Simulation summary

compound  space group  theory  remark  result
FeCo5Ni12  Cmmm, no. 65  DFT (r2SCAN)  -  unit cell volume 382.1 Å³; number of formula units Z 2
FeCo4In5  P4/mmm  DFT (PBEsol)  -  unit cell volume (Z = 1) 147.5 Å³
Li2NiCuP2  P-4m2, no. 115  DFT (PBEsol)  -  unit cell volume (6 atoms) 77.88 Å³
AgIn(SeO4)2  C2/m  DFT (r2SCAN)  -  unit cell volume (24 atoms) 350.2 Å³
PbTiO2S  Amm2  CHGNet 0.3.0 (machine-learned potential)  -  unit cell volume 168.4 Å³; number of formula units Z 2
NbMo3S2Se6  P3m1, no. 156  GFN1-xTB (tight binding)  doubtful: it relaxed to a cell whose proportions differ from the given one's by over 8%  unit cell volume 225.8 Å³; number of formula units Z 1
SrMg3PbN4  Cm, no. 8  DFT (r2SCAN)  -  unit cell volume 263.5 Å³; number of formula units Z 2; volume per atom 14.64 Å³
ZrTaHf2  Fm-3m  MACE-MPA-0 (machine-learned potential)  -  unit cell volume (16 atoms) 342.6 Å³; volume per atom 21.41 Å³
Zr2CoPtSi2  C2/m, no. 12  vdW-DF3-opt1  -  unit cell volume 184.9 Å³; number of atoms in the cell 12
AlSi3N5  P21, no. 4  DFT (r2SCAN)  -  unit cell volume (18 atoms) 191.0 Å³; volume per atom 10.61 Å³
Nb2MnPd9  P4/mmm  DFT (r2SCAN)  -  unit cell volume (Z = 1) 182.2 Å³
Mg3BeSe2Te2  R3m  hybrid DFT (HSE06)  -  unit cell volume (hexagonal axes) 649.6 Å³; number of formula units Z 3; volume per atom 27.07 Å³
W2Mo2Te5Se3  Pm, no. 6  rev-vdW-DF2  -  unit cell volume (12 atoms) 294.6 Å³
B19 TiPt  Pmma, no. 51  hybrid DFT (HSE06)  -  unit cell volume 61.13 Å³; number of formula units Z 2
ZrPt3Ge4  Pm, no. 6  MACE-MPA-0 (machine-learned potential)  -  unit cell volume (Z = 1) 142.0 Å³
TaNi3  I4/mmm, no. 139  DFT (r2SCAN)  -  unit cell volume (16 atoms) 192.6 Å³
Ca2CrN2  C2/m, no. 12  DFT (PBEsol)  -  unit cell volume 301.4 Å³; number of formula units Z 4
MnWO4  P2/c  vdW-DF3-opt2  -  unit cell volume (Z = 2) 135.1 Å³
Y2In3Ga3Sb8  P3m1  DFT (r2SCAN)  -  unit cell volume 549.3 Å³; number of formula units Z 1
corundum-type dititanium trioxide  -  MACE-MPA-0 (machine-learned potential)  -  unit cell volume (hexagonal axes) 316.8 Å³; number of atoms in the cell 30; volume per atom 10.56 Å³
Mg2CdZnO4  P4mm, no. 99  DFT (r2SCAN)  -  unit cell volume 84.73 Å³; number of formula units Z 1
SrCa2SnTe4  I4/mmm, no. 139  r2SCAN+rVV10  -  unit cell volume 534.2 Å³; number of formula units Z 2
TaZnNi  P63/mmc, no. 194  hybrid DFT (HSE06)  -  unit cell volume 83.74 Å³; number of formula units Z 2
AlN  Fm-3m  DFT (PBEsol)  -  unit cell volume (8 atoms) 66.17 Å³; volume per atom 8.272 Å³
Ca3Er2PuN6  C2/m, no. 12  DFT (r2SCAN)  -  unit cell volume 344.4 Å³; number of atoms in the cell 24; volume per atom 14.35 Å³
LaNiB3O7  Cmme, no. 67  r2SCANh  -  unit cell volume 434.4 Å³; number of atoms in the cell 48; volume per atom 9.050 Å³
K3SbO  Cm, no. 8  r2SCAN+rVV10  -  unit cell volume (30 atoms) 899.4 Å³
Ni4Pd5Cu  P4/mmm  DFT (r2SCAN)  -  unit cell volume 129.2 Å³; number of atoms in the cell 10
RuBeSi  I4mm  DFT (r2SCAN)  -  unit cell volume 66.66 Å³; number of formula units Z 2
La2OsC  P4/mbm, no. 127  DFT (r2SCAN)  -  unit cell volume (Z = 2) 212.1 Å³; volume per atom 26.51 Å³
RbHgPdBr5  C2/c, no. 15  r2SCAN+rVV10  -  unit cell volume 1040 Å³; number of atoms in the cell 32
Ta4SnC2As  P-6m2, no. 187  DFT (r2SCAN)  -  unit cell volume 119.7 Å³; number of atoms in the cell 8; volume per atom 14.96 Å³